First-principles data

## Au2HgS2 (space group P2_12_12_1)
r2SCAN+rVV10 results
volume of the conventional unit cell (Z = 4): 455.6 Å³
volume per atom: 22.78 Å³

## Pd4Fe3 (space group C2/m)
r²SCAN results
unit cell volume (14 atoms): 195.3 Å³

## Au3Mn4Y (space group P4/mmm)
r²SCAN results
cell volume: 140.3 Å³
number of atoms in the cell: 8

## AuCu3-type Pt3Lu
r²SCAN results
volume of the conventional unit cell: 66.72 Å³
number of formula units Z: 1
volume per atom: 16.68 Å³

## V5Si (space group Cmmm)
r²SCAN results
volume of the conventional unit cell (Z = 2): 156.6 Å³

## GaLu2Si2 (space group P4/mbm)
r²SCAN results
cell volume V: 188.9 Å³
number of formula units Z: 2

## SiCO4 (space group C222_1)
GGA-PBEsol results
unit cell volume (Z = 4): 244.7 Å³
volume per atom: 10.20 Å³

## NbTa2CN2 (space group Pm)
GGA-PBEsol results
cell volume (6 atoms): 68.87 Å³

## CoFe2As2P4 (space group P2_1/c)
r²SCAN results
unit-cell volume: 484.9 Å³
number of formula units Z: 4
volume per atom: 13.47 Å³

## NiHfS2 (space group P3m1)
r²SCAN results
unit cell volume: 66.88 Å³
number of atoms in the cell: 4

## TaSiC2 (space group R-3m)
PET-MAD-S 1.6 (machine-learned potential) results
cell volume V (hexagonal axes, 12 atoms): 118.2 Å³

## Al7As3Bi4 (space group R3m)
r²SCAN results
unit-cell volume (hexagonal axes, Z = 3): 1172 Å³

## ilmenite CdSnO3 (space group R-3)
GGA-PBEsol results
volume of the conventional unit cell (hexagonal axes, Z = 6): 391.8 Å³

## Sr(N3)2 (space group Fddd)
r²SCAN results
volume of the conventional unit cell: 834.4 Å³
number of atoms in the cell: 56

## MnLiCsCl6 (space group P312)
r2SCAN+U+rVV10 results
unit cell volume (9 atoms): 260.8 Å³

## TiCoAl (space group Cmcm)
r²SCAN results
volume of the unit cell: 161.5 Å³
number of formula units Z: 4

## FeSbO2At (space group P2_1/m)
r2SCAN+rVV10 results
volume of the unit cell: 216.3 Å³
number of atoms in the cell: 10
volume per atom: 21.63 Å³

## NaBi5O8 (space group P-1)
HSE results
unit cell volume (Z = 2): 527.8 Å³
volume per atom: 18.85 Å³

## In4P2AsSb (space group Cm)
PET-MAD-S 1.6 (machine-learned potential) results
volume of the conventional unit cell (16 atoms): 456.3 Å³

## B19 IrMo
r²SCAN results
cell volume (4 atoms): 59.12 Å³

## B2 NiAl (space group Pm-3m)
GGA-PBE results
cell volume: 24.18 Å³
number of atoms in the cell: 2

## MoTaRbO6 (space group C2)
r²SCAN results
unit cell volume (72 atoms): 1122 Å³

## Au5Ta (space group Amm2)
GGA-PBEsol results
volume of the conventional unit cell: 203.0 Å³
number of formula units Z: 2

## PbSrS2 (space group I4_1/amd)
r²SCAN results
cell volume V (Z = 4): 434.4 Å³

## SrLaCdIn (space group F-43m)
r2SCAN-L results
unit-cell volume: 510.4 Å³
number of atoms in the cell: 16

## LaAgTiO4 (space group P4/nmm)
GGA-PBEsol results
unit-cell volume: 182.8 Å³
number of atoms in the cell: 14

## SnIn4C2Se (space group P-6m2)
TM results
volume of the unit cell: 149.1 Å³
number of formula units Z: 1
volume per atom: 18.63 Å³

## LiRbGeF6 (space group P312)
HSE results
volume of the conventional unit cell: 141.8 Å³
number of formula units Z: 1

## Ni2Th (space group P6/mmm)
r²SCAN results
cell volume (3 atoms): 54.36 Å³
volume per atom: 18.12 Å³

## HfSi5C6 (space group R3)
GFN1-xTB (tight binding) results
unit cell volume (hexagonal axes, 36 atoms): 433.6 Å³
volume per atom: 12.04 Å³

## Rh2NiSr2 (space group Cmce)
r²SCAN results
unit cell volume (Z = 4): 437.4 Å³

## NiCoCaSb2 (space group I-4m2)
AM05 results
unit cell volume (Z = 2): 197.6 Å³
volume per atom: 19.76 Å³